DFT results

Q: What does r2SCANh give for ZnTiO3 (zinc metatitanate) [No. 1]?
A: The net magnetic moment is 0.00 μB/formula unit.

Task: estimate the DFT-LDA result for γ′-trinickel aluminide [No. 221].
Answer: magnetic moment 0.59 μB/formula unit

Q: What does r2SCAN0 give for SiO2 (silicon dioxide) [No. 24]?
A: The magnetic moment per formula unit is 0.00 μB.

Task: estimate the r²SCAN result for AgGaGe2AsP3 [P1].
Answer: net magnetisation per formula unit 0.00 Bohr magnetons

Task: estimate the HSE06+D3 result for CdIn2Se4 (cadmium indium selenide) [No. 166].
Answer: net moment per formula unit 0.00 μB

Task: estimate the r2SCAN+rVV10 result for imiterite (Ag2HgS2) [P21/c].
Answer: magnetic moment per formula unit 0.00 μB

Task: estimate the r²SCAN result for NbSbO4 [No. 52].
Answer: magnetic moment 0.00 μB/formula unit

Task: estimate the HSE result for Li10BaLa4Al4SiO20 [No. 8].
Answer: magnetic moment 0.00 μB per formula unit

Task: estimate the r2SCAN+D4 result for Hg2AuTe2F [P21].
Answer: net magnetic moment 0.00 μB/formula unit

Task: estimate the r²SCAN result for ScCuGe [No. 189].
Answer: net magnetic moment 0.00 μB/formula unit

Task: estimate the r²SCAN result for Mn2Co3Sb4 [P42/m].
Answer: total spin moment per formula unit 11.12 μB

Task: estimate the r²SCAN result for C14 SrMg2.
Answer: net magnetisation per formula unit 0.00 Bohr magnetons